Computed values

Sr2UCuAgS5 (Cm) was studied in MACE-MPA-0 (machine-learned potential), where its unit cell volume (20 atoms) equals 463.5 Å³ and its volume per atom equals 23.17 Å³.
Within PBEsol, CoNi2Al3 (P4/mmm) is found to have a unit cell volume of 69.50 Å³ and a number of formula units Z of 1.
Within r²SCAN+rVV10, Ge2SiH (P-3) is found to have a unit cell volume (Z = 6) of 433.7 Å³.
Sr2AuZn (R3m) was studied in PET-OMat-S (machine-learned potential), where its unit cell volume (hexagonal axes, 12 atoms) equals 425.8 Å³.
Within r2SCAN, MgPt4P (P4/mmm) is found to have a unit cell volume of 199.6 Å³ and a number of atoms in the cell of 12.
Pb2ZrTiO6 (P4/mmm) was studied in PBEsol, where its unit cell volume equals 131.7 Å³ and its number of atoms in the cell equals 10.
Within HSEsol, Sc6MgZnO2 (Fm-3m) is found to have a unit cell volume (40 atoms) of 669.6 Å³.
TaW2Mo2 (I4/mmm) was studied in EAM (force field), where its unit cell volume equals 161.6 Å³, its number of atoms in the cell equals 10 and its volume per atom equals 16.16 Å³.
SrMoO3 (C2/m) was studied in PBEsol, where its unit cell volume (Z = 4) equals 246.5 Å³ and its volume per atom equals 12.33 Å³.
Within HSE06+D3, Cd9(OH)2I2Cl4F10 (P-3m1) is found to have a unit cell volume (Z = 1) of 491.3 Å³.
Within MACE-MPA-0 (machine-learned potential), BaSrAl2 (Cmcm) is found to have a unit cell volume of 628.1 Å³ and a number of atoms in the cell of 16.
Within mBEEF, Ca2Au3As4 (P4mm) is found to have a unit cell volume (9 atoms) of 190.5 Å³.